{"formula": "V2AlC MAX phase", "sg": "P63/mmc", "xc": "r2SCAN", "convex hull distance ΔE_hull [meV per atom]": 0.0, "cohesive energy (E_coh) [eV per atom]": 5.73, "Fermi-level density of states [per eV per atom]": 0.59, "bare Sommerfeld coefficient [mJ/(mol K²)]": 5.56, "density ρ [g/cm³]": 4.95, "lab value": "Sommerfeld coefficient 9.08 mJ/(mol K²) (MAX phase, low-temperature heat capacity), density 4.87 g/cm³ (theoretical density from lattice parameters)"}
{"formula": "Fe7Co", "sg": "Fm-3m", "xc": "PBEsol+DMFT", "electronic specific heat coefficient Cel/T [mJ/(mol K²)]": 161.20}
{"formula": "Cs3Na2ZnF9", "sg": "P-3m1", "xc": "r2SCAN", "convex hull distance ΔE_hull [meV per atom]": 32, "cohesive energy (E_coh) [eV per atom]": 3.43, "Fermi-level density of states [per eV per atom]": 0.92, "bare Sommerfeld coefficient [mJ/(mol K²)]": 32.4, "density ρ [g/cm³]": 4.45}
{"formula": "SrPd2As4", "sg": "I4/mmm", "xc": "PBEsol+DMFT", "electronic specific heat coefficient Cel/T [mJ/(mol K²)]": 4.326}
{"formula": "Pd7PtAu4", "sg": "P-1", "xc": "r2SCAN", "convex hull distance ΔE_hull [meV per atom]": 47, "cohesive energy (E_coh) [eV per atom]": 4.04, "Fermi-level density of states [per eV per atom]": 1.10, "bare Sommerfeld coefficient [mJ/(mol K²)]": 31.1, "density ρ [g/cm³]": 15.1, "formation energy with SOC [eV per atom]": -0.047}
{"formula": "Ca3MgPd8", "sg": "R3m", "xc": "r2SCAN", "convex hull distance ΔE_hull [meV per atom]": 45, "cohesive energy (E_coh) [eV per atom]": 4.04, "Fermi-level density of states [per eV per atom]": 0.60, "bare Sommerfeld coefficient [mJ/(mol K²)]": 16.9, "density ρ [g/cm³]": 7.52}
{"formula": "LaCrFe11", "sg": "Imm2", "xc": "r2SCAN", "convex hull distance ΔE_hull [meV per atom]": 85, "cohesive energy (E_coh) [eV per atom]": 4.43, "Fermi-level density of states [per eV per atom]": 0.62, "bare Sommerfeld coefficient [mJ/(mol K²)]": 19.1, "density ρ [g/cm³]": 7.45}
{"formula": "VSbO4", "sg": "P21/c", "xc": "r2SCAN", "heat capacity Cv at 50 K [J/(mol K)]": 8.4, "heat capacity Cv at 100 K [J/(mol K)]": 34.2, "heat capacity Cv at 200 K [J/(mol K)]": 81.0, "heat capacity Cv at 298 K [J/(mol K)]": 108.6, "heat capacity Cv at 600 K [J/(mol K)]": 136.8, "heat capacity Cv at 1000 K [J/(mol K)]": 144.6}